Calculated properties

[DFT-r2SCAN] AgZn5C3 (space group Pmc21): conventional cell volume = 950.4 Å³, number of formula units Z = 8, volume per atom = 13.20 Å³